crystal  space group  system  theory  plasma frequency ω$_{p}$ of the free electrons [eV]
Fe2P-type Pd$_{2}$Ge  -  -  r²SCAN, from the optical spectrum  4.89
TaAlB  Cmcm  -  r²SCAN, from the optical spectrum  5.13
HfCoSi  Pnma  -  r²SCAN, from the optical spectrum  1.84
Ca2 Pr1 Rh1  Pnma  -  r²SCAN, from the optical spectrum  1.71
YZr$_{6}$N$_{8}$  Fm$\bar{3}$m  -  r²SCAN, from the optical spectrum  4.97
rock-salt ScSe  Fm$\bar{3}$m  -  r²SCAN, from the optical spectrum  6.01
CaCd2  P63/mmc  -  r²SCAN, from the optical spectrum  4.31
Cu3Zn  Pm-3m  -  r²SCAN, from the optical spectrum  8.99
La$_{3}$Cu$_{2}$O$_{6}$  I4/mmm  -  r²SCAN, from the optical spectrum  2.79
Ta$_{2}$CrB$_{2}$  P4/mbm  -  r²SCAN, from the optical spectrum  2.52
Fe13Ge2  C2/m  wavelength: 633, thickness: 10  r²SCAN, from the optical spectrum  4.24
MoIr$_{2}$  Immm  -  r²SCAN, from the optical spectrum  6.72